DFT results

## tetragonal GdZrSb in I4/mmm, tetragonal
r²SCAN+rVV10 results
volume of the conventional unit cell (12 atoms): 306.7 Å³

## Cs2MgSn in Cmcm
PBEsol results
volume of the conventional unit cell: 728.0 Å³
number of atoms in the cell: 16